DFT results

According to vdW-DF-cx, Pd4SbTe7 (space group R3) has a conventional cell volume (hexagonal axes) of 857.5 Å³, a number of atoms in the cell of 36 and a volume per atom of 23.82 Å³.

According to PBEsol, YIn2Al (space group P4/mmm) has a conventional cell volume (Z = 1) of 88.60 Å³.

At the r2SCAN level, Hf3ZrTi2N6 (space group P-6m2) shows a conventional cell volume (12 atoms) of 132.1 Å³.

According to r2SCAN+SOC, PtPd₂Ga (space group P4/mmm) has a conventional cell volume of 58.93 Å³ and a number of formula units Z of 1.

According to PET-OMAD-S (machine-learned potential), BaAg₂Sn₂ (space group I4/mmm) has a conventional cell volume of 259.8 Å³, a number of formula units Z of 2 and a volume per atom of 25.98 Å³.

At the r2SCAN level, SmCu₂Al (space group P6₃/mmc) shows a conventional cell volume of 144.6 Å³, a number of formula units Z of 2 and a volume per atom of 18.08 Å³.

At the r2SCAN level, Ag₂Au₃Al (space group Cmmm) shows a conventional cell volume (24 atoms) of 407.5 Å³.

At the PBEsol level, SiTe₂ (space group Pa3̄) shows a conventional cell volume (Z = 4) of 303.1 Å³ and a volume per atom of 25.26 Å³.

At the r2SCAN+rVV10 level, Sr₂InBi₄ (space group I4/mmm) shows a conventional cell volume of 474.3 Å³, a number of atoms in the cell of 14 and a volume per atom of 33.88 Å³.

At the PBEsol level, Ta₂WAl₉ (space group Fmmm) shows a conventional cell volume of 735.8 Å³ and a number of formula units Z of 4.

At the r2SCAN level, ordered Zn₀.₅Hg₀.₅Se (space group Cm) shows a conventional cell volume (16 atoms) of 415.2 Å³.

According to r2SCAN, SrAg₉Ga₂ (space group I4₁/amd) has a conventional cell volume of 923.0 Å³, a number of formula units Z of 4 and a volume per atom of 19.23 Å³.